Ga4GeSb2Te (I-42m)
functional: the study of doping limits (r²SCAN, against HSE06's band edges)
n-type doping limit below the conduction band minimum: 0.46 eV
lowest Fermi level attainable by p-type doping, referenced to the VBM: -0.05 eV